With DFT-r2SCAN, we obtain for a (100)-oriented monoclinic BaIr$_2$Si$_2$ surface in P2$_1$/c, #14 (outermost layer Si, subsurface Ir) a work function φ of 4.12 eV.

Calculations on a (001)-oriented monoclinic BaRh$_2$Si$_2$ surface in P2$_1$/c, #14 (outermost layer half a layer of Ba, subsurface Rh, Si, Rh, Si, Si, Rh, Si, Rh, 2 Ba and Rh) with DFT-r2SCAN yield a work function φ of 2.67 eV.

Calculations on the (010) surface of Cu2CdSnTe2Se2 in Fmm2 (ending in Cu2Te2 over CdSnSe2) with r²SCAN+rVV10 yield a work function φ of 5.37 eV.

With DFT-r2SCAN, we obtain for a (10$\bar{1}$0)-oriented hexagonal ZrOsAs surface in P$\bar{6}$2m, #189 (film thickness 5.7 Å) a work function φ of 3.88 eV.

With DFT-HSE06, we obtain for the (001) surface of Ca4Mg in P-421c (7.7 Å film) (remark: doubtful: the k-mesh, or the interpolation on it, may be too coarse) a work function φ of 2.71 eV.

With DFT-r2SCAN, we obtain for a (10$\bar{1}$0)-oriented hexagonal W$_2$ReC$_3$ surface in P6$_3$/mmc, #194 a work function φ of 4.95 eV.

Calculations on a (100)-oriented cubic TbMgCo$_4$ surface in F$\bar{4}$3m, #216 (outermost layer Mg, subsurface 2 Co) with DFT-r2SCAN yield a work function φ of 3.77 eV.

With r²SCAN+rVV10, we obtain for the (210) surface of AgTe2 in Pa-3 a work function φ of 5.07 eV.